First-principles data

1. V₅Sn₆La₆S₂₂ (space group P-1): r²SCAN+rVV10 unit cell volume (Z = 1) 854.9 Å³
2. Bi₄Sc₃Sr₂ (space group P2₁/c): r²SCAN+rVV10 unit cell volume (Z = 2) 520.9 Å³
3. kesterite SnBeCu₂S₄: DFT-HSE06 unit cell volume (16 atoms) 297.1 Å³, volume per atom 18.57 Å³
4. Bi₂RuSb₂I₂ (space group Cm): optB86b-vdW unit cell volume 926.0 Å³, number of formula units Z 4
5. GaInN₂ (space group P3m1): DFT-PBEsol unit cell volume (4 atoms) 53.57 Å³, volume per atom 13.39 Å³
6. NbHf₃O₈ (space group Cmmm): DFT-r2SCAN unit cell volume (Z = 2) 256.0 Å³, volume per atom 10.67 Å³
7. HfTa5C4 (space group C2/m): DFT-r2SCAN unit cell volume (Z = 2) 262.4 Å³, volume per atom 13.12 Å³
8. TiHg₂Ag₂S₄ (space group I-42m): DFT-PBEsol unit cell volume 386.0 Å³, number of formula units Z 2